Computed values

r²SCAN gives YRhGa [Pnma] a phonon energy at 50% accumulation of the 77 K electrical resistivity of 10 meV.
r2SCAN+U+rVV10 predicts that CsAgFe2Br8 [P-3] has a per-atom electron population of the occupied Br(4p) states of 5.5 and a barycentre of the filled part of the Br 4p band referenced to the valence band edge E_v of -1.98 eV.
r²SCAN gives the Be3Zr/amorphous ZrO2 interface (remark: a learned potential made the glass; this method failed a lab check: effective work function on HfO₂) an effective work function (EWF) of 3.727 eV.
r2SCAN+U predicts that Sr4GaMoO8 [Cmmm] has a Neel temperature of 3.6 K, a T_MF of 5.4 K, a T_CW of -4.7 K, a spin-wave bandwidth of 2.9 meV, a maximum magnon propagation speed of 2.4 km/s and a minimum spin-wave velocity of 0.64 km/s.
r²SCAN predicts that CoNiSi [Pnma] has a mean atomic volume of 10.6 Å3/atom.
r2SCAN+D3(BJ) predicts that the (100) surface of MgSO4 [I-4] (10.4 Å film) has a surface IP of 8.55 eV.
r2SCAN0 predicts that MgTl2SiSe4 [I-42m] (on the lattice of MgTl2SiTe4) has a computed direct band gap of 2.429 eV.
r2SCAN+U predicts that Na3Co(NO2)6 [R-3] has a size of the N NMR quadrupolar coupling C_Q of 3.74 MHz and a highest N NQR frequency of 2.99 MHz.
r2SCAN+rVV10 predicts that KF [P63/mmc] has a density of 2.63 g/cc, a formation energy ΔE_cp relative to the most competing phases of 15 meV/atom and a cohesive energy (E_coh) of 3.86 eV atom⁻¹. As measured, KF (Fm-3m) has a density of 2.5 g/cm³ (specific gravity) and a cohesive energy of 174 kcal/mol, or 3.77 eV per atom.
r2SCAN with spin–orbit coupling predicts that BaCuSi2P3 [P21/m] (remark: The undoped crystal's own electrons and holes change the coefficient by 10 μV/K or more up to 10¹⁸ per cm³ at 900 K, and the second set's often at heavier doping and lower temperature too. Those values hang on the gap, and on giving electrons and holes the same relaxation time. r2SCAN usually makes a gap too narrow. HSE06 gives these bands a gap of 1.13 eV) has an undoped electrical conductivity over relaxation time along the best-conducting direction at 600 K of 0.0037 ×10¹⁸ per Ω m s, an undoped electrical conductivity over relaxation time along the best-conducting direction at 900 K of 0.078 ×10¹⁸ per Ω m s, an undoped σ/τ along the second-best conducting axis at 600 K of 0.0030 ×10¹⁸ per Ω m s, an undoped σ/τ along the second-best conducting axis at 900 K of 0.064 ×10¹⁸ per Ω m s, a lowest principal conductivity over scattering time at 600 K without doping of 0.00083 ×10¹⁸ per Ω m s and a lowest principal conductivity over scattering time at 900 K without doping of 0.020 ×10¹⁸ per Ω m s.
r2SCAN+rVV10 with HSE06 band edges gives orthorhombic As2SO6 (001) deposited on orthorhombic SiS2 (100) a VBM of As2SO6 relative to SiS2 of -0.906 eV and a CBM of As2SO6 relative to SiS2 of 0.937 eV.
r2SCAN+U gives YCo3O6 [C2/m] (at 600 K) a lattice component of thermal conductivity (κ_l) of 15 W/mK, a lattice thermal conductivity without isotope scattering of 15 W/mK, a lattice thermal conductivity at a grain size of 100 nm of 11 W/mK, a lattice thermal diffusivity (D_lat) of 4.2 mm²/s, an isochoric heat capacity per unit volume of 3.47 MJ/(m³ K) and a heat-capacity-weighted relative anharmonic linewidth (% of phonon frequency) of 1.2.
r2SCAN+rVV10 predicts that a cubic NdTe (100)/4H SiC (0001)A stack (remark: this method failed a lab check: work of separation) has a work of separation W_sep of 2.30 J/m2.
r²SCAN gives Ni2IrS4 [Imma] a per-atom electron population of the occupied Ni(3d) states of 8.6, a centroid of the occupied Ni 3d PDOS (E_F = 0) of -2.42 eV, a per-atom electron population of the occupied Ir(5d) states of 7.5, a centroid of the occupied Ir 5d PDOS (E_F = 0) of -3.29 eV, a per-atom electron population of the occupied S(3p) states of 4.5 and a centroid of the occupied S 3p PDOS (E_F = 0) of -4.46 eV.
r²SCAN predicts that Y4Rh2In5 [P2/m] has an absorptive part of the interband relative permittivity at 3 eV of 12 and an absorptive part of the interband relative permittivity at 5 eV of 7.3.
r²SCAN gives AgAuSn [R-3m] a 450 nm reflectance of 55 %, a 550 nm reflectance of 55 %, a 633 nm reflectance of 62 % and a 650 nm reflectance of 63 %.
r2SCAN+rVV10 predicts that the ML WS2/TiS2 interface has an unrelaxed separation energy per unit area of 0.281 J/m2, an interlayer distance of 3.322 Å, a work function Φ of the contact of 5.951 eV and a change in vacuum level upon adsorption of the 2D material of -0.219 eV.
r2SCAN+rVV10 gives PdSb4 [P21/c] an unscreened Drude plasma energy of 4.10 eV, a minimum principal-axis bare plasma energy ħω_p,min of 3.51 eV, a lowest volume plasmon energy E_p of 15.71 eV, a fraction of incident sunlight absorbed by an opaque specimen of 42 %, a luminous transmittance of a 10 nm thick film of 19 % and a spectral extent of optical hyperbolicity of 0.00 eV.
r²SCAN gives ordered Ta0.5Nb0.5Au [Pmma] a size of the Nb NMR quadrupolar coupling C_Q of 11.6 MHz and a highest Nb NQR frequency of 1.93 MHz.
GGA-PBEsol gives Sr2RhAgN [P4/mmm] an electronic density of states near the Fermi level (within about 0.4 eV) of 0.391 states/eV per atom, a VRH shear modulus G of 37.08 GPa, a polycrystalline Young's modulus (Hill) of 94.81 GPa, an elastic stiffness coefficient c11 of 113.3 GPa, an elastic stiffness coefficient c12 of 21.12 GPa and an elastic stiffness coefficient c13 of 36.07 GPa.
r2SCAN+rVV10 gives YSbSe3 [R-3] a minimum Sb–Se interatomic distance of 2.80 Å and a minimum Y–Se interatomic distance of 2.82 Å.
r²SCAN predicts that Er3Si5(0001)/Si(111) interface with interstitial O (0.65×10¹⁴ per cm²) (remark: another sort of site lies lower; an idealized interface; this method failed its lab check) has a segregation energy from bulk Si of -1.85 eV, a dopant energy at the interface relative to that in bulk Er3Si5 of -1.18 eV and a ΔΦ_Bn (doped − undoped) of 0.03 eV.
r2SCAN+U predicts that Ba3Fe2PdO9 [P-3m1] has a N(E_F) of 0.60 per eV per atom.
PET-OMat-S (machine-learned potential) gives Zn2Sb2O7 [C2/m] (+2.4% uniaxial strain along [001]) a mean atomic volume of 15.2 Å3/atom.
r²SCAN gives alpha-SrTa2O6(010) (half a layer of SrO2 termination above O, from the bulk band edges) a CBM depth below vacuum of 2.71 eV.
r2SCAN+D3(BJ) predicts that ordered Al0.5Ga0.5Se [Cm] has a computed band gap of 2.09 eV.
r2SCAN+U shifted to the HSE06 gap predicts that MnTi(PO4)2 [P21/m] has a refractive index n (λ → ∞) of 1.84, an optical dielectric constant of 3.40, a refractive index at 589 nm of 1.91, a Δn(λ → ∞) of 0.051, an optical birefringence at 589 nm of 0.051 and an Abbe number of 13.
r²SCAN predicts that KBeAmF6 [P21/m] has an electron density-of-states effective mass of 34 m₀, an effective DOS N_c (T = 300 K) of 5e+21 cm^-3, an energy separation to the next conduction band of the same spin of 2.63 eV and a splitting between the top valence band and the next same-spin band of 0.01 eV.
GGA-PBEsol gives PtNi6Zn2 [C2/m] a mean atomic volume of 11.4 Å3/atom.
r2SCAN+rVV10 gives RhV2S6 [C2/m] an absorptive part of the interband relative permittivity at 3 eV of 12 and an absorptive part of the interband relative permittivity at 5 eV of 8.6.
r²SCAN gives Mg2MnRh5B2 [P4/mbm] a N(E_F) of 0.35 per eV per atom.
r²SCAN gives Ag3Au4Ga [Immm] a N(E_F) of 0.28 per eV per atom.